Simulation summary

compound & symmetry & functional & result \\
\hline
Al26 O43 Ti6 & #148 & r²SCAN & unit cell volume (hexagonal axes, 225 atoms) 1993 Å³ \\
Sn15ReTe16 & R3m & r2SCAN+rVV10 & cell volume (hexagonal axes, 96 atoms) 2977 Å³ \\
La2 N4 W1 & #70 & GGA-PBEsol & unit cell volume 930.2 Å³; number of atoms in the cell 56 \\
Mn1 Ni3 P1 & #129 & r2SCAN+rVV10 & unit cell volume 113.8 Å³; number of formula units Z 2 \\
2H-SiGe & - & GGA-PBE & unit cell volume 87.68 Å³; number of formula units Z 2 \\
NaCl-type stannous sulfide & - & PET-OMAD-S (machine-learned potential) & unit cell volume 189.1 Å³; number of atoms in the cell 8 \\
S4 Se1 Te3 Ti4 & #6 & r2SCAN+D3(BJ) & conventional cell volume 280.5 Å³; number of atoms in the cell 12 \\
C1 N2 Nb1 Ru2 & #6 & MACE-MPA-0 (machine-learned potential) & unit cell volume (6 atoms) 65.11 Å³ \\